DFT results

crystal; symmetry; system; method; remark; ΔEf [eV atom⁻¹]; observed
La3YSe4; Cmmm; -; r2SCAN+rVV10; -; -2.21; -
Cd3LiCsO4; #8; -; r2SCAN meta-GGA; -; -1.36; -
cubic gadolinium oxide; -; -; B3LYP; -; -3.78; formation enthalpy = -1817.1 kJ/mol (298 K)
C21H12OTe2; P2/c; -; HSE06+D3(BJ); -; 0.09; -
orthorhombic CoMnGe; -; -; N12; doubtful: it includes the strain energy of another functional's geometry; -0.34; -
Cd2Ti4N3; P63mc; -; r2SCAN meta-GGA; -; -1.37; -
PbCa2Br6; #162; -; r2SCAN meta-GGA; doubtful: it includes the strain energy of another functional's geometry; -2.02; -
Sc2AsS; R-3m; -; MACE-MPA-0 (machine-learned potential); -; -1.64; -
ZnxCu1−xWO4 (x = 0.375); #13; random substitutional alloy; r2SCAN meta-GGA; The cell didn't keep the structure that is given, since it was strained by 5%, so its values are those of a distorted form; -1.92; -
Co3SnGe2; #191; -; r2SCAN+rVV10; doubtful: it includes the strain energy of another functional's geometry; -0.12; -
LaCaGe; #194; -; r2SCAN+rVV10; -; -0.64; -
CaBe13; Fm-3c; -; r2SCAN meta-GGA; -; -0.10; -
PaCe2Tl2S6; #12; -; r2SCAN+rVV10; -; -1.70; -
SnPd4CaP2; #123; -; r2SCAN meta-GGA; -; -0.74; -
In0.938V0.062N; P63mc; random alloy; r2SCAN meta-GGA; -; -0.14; -
PtNiFe2; #47; -; r2SCAN meta-GGA; -; -0.22; -